Calculated properties

hexagonal intermetallic UAuSn in P63/mmc / DFT-PBEsol / unit-cell volume 125.5 Å³ / number of formula units Z 2
orthorhombic titanium(II) selenide (TiSe) in Pnma / SevenNet-l3i5 (machine-learned potential) / unit-cell volume 141.6 Å³ / number of formula units Z 4 / volume per atom 17.70 Å³
orthorhombic potassium copper telluride KCuTe4 in P212121 / DFT-r2SCAN / unit-cell volume 795.4 Å³ / number of atoms in the cell 24
monoclinic AgHg2InSe2S2 in Cm / GAM / unit-cell volume (Z = 2) 474.0 Å³
tetragonal cadmium mercury selenide CdHg3Se4 in I-42m / DFT-PBEsol / unit-cell volume 458.5 Å³ / number of atoms in the cell 16
orthorhombic titanium osmium phosphide TiOsP in Ima2 / DFT-r2SCAN / unit-cell volume 495.4 Å³ / number of atoms in the cell 36 / volume per atom 13.76 Å³
orthorhombic CsBeSiH5 in Pnnm / DFT-r2SCAN / unit-cell volume 575.4 Å³ / number of atoms in the cell 32
tetragonal barium palladium tin silicide BaPdSnSi2 in I4mm / WC / unit-cell volume 219.9 Å³ / number of formula units Z 2
hexagonal barium strontium nickel oxide BaSrNi2O6 in P-6m2 / r2SCAN+U / unit-cell volume 125.9 Å³ / number of atoms in the cell 10 / volume per atom 12.59 Å³
tetragonal intermetallic YMg8Ag4 in I4/mmm / DFT-r2SCAN / unit-cell volume 535.3 Å³ / number of atoms in the cell 26 / volume per atom 20.59 Å³
orthorhombic Al3InAs2Sb2 in Fmm2 / PET-OMAD-S+D3(BJ) (machine-learned potential) / unit-cell volume (32 atoms) 840.3 Å³
Ir2PtCoSi4 in Pm / MACE-MPA-0 (machine-learned potential) / unit-cell volume (8 atoms) 112.4 Å³
tetragonal intermetallic Ta3Au2 in I4/mmm / PET-OMat-S (machine-learned potential) / unit-cell volume 178.5 Å³ / number of formula units Z 2 / volume per atom 17.85 Å³
rhombohedral lithium iron sulfide LiFe5S8 in R-3m / DFT-r2SCAN / unit-cell volume (hexagonal axes) 735.4 Å³ / number of atoms in the cell 42
monoclinic calcium monoaluminate (CaAl2O4) in P21/m / PBE0 / unit-cell volume (Z = 2) 144.3 Å³
trigonal rubidium lanthanum lead fluoride RbLaPbF6 in P3 / DFT-r2SCAN / unit-cell volume (Z = 1) 145.5 Å³
trigonal strontium cobalt palladium oxide SrCoPdO6 in P-31c / BEEF-vdW / unit-cell volume 245.8 Å³ / number of formula units Z 2
tetragonal hafnium copper silver germanide Hf4CuAg3Ge8 in I-42m / PET-OMAD-S (machine-learned potential) / unit-cell volume 542.2 Å³ / number of atoms in the cell 32
face-centered cubic nickel / r2SCANh / unit-cell volume 42.08 Å³ / number of atoms in the cell 4
monoclinic Bi2AlS4Br in C2/m / HSE06+D3 / unit-cell volume 356.5 Å³ / number of formula units Z 2
orthorhombic aluminium tetraoxycarbide (Al4CO4) in Cmc21 / DFT-PBEsol / unit-cell volume 450.2 Å³ / number of atoms in the cell 36 / volume per atom 12.50 Å³
trigonal Na3HCl2 in P-3m1 / DFT-PBEsol / unit-cell volume (Z = 1) 117.6 Å³
orthorhombic tungsten molybdenum rhenium selenide WMo2ReSe8 in Pmm2 / DFT (LDA) / unit-cell volume (Z = 1) 232.7 Å³ / volume per atom 19.39 Å³
monoclinic PbSnGeTe3 in Cm / r2SCAN+rVV10 / unit-cell volume (Z = 2) 377.0 Å³